[PET-MAD-S 1.6+D3(BJ) (machine-learned potential)] CdPb3O4 [P4mm], 2D form, 1L nanosheet: cleavage energy = 0.43 J m-2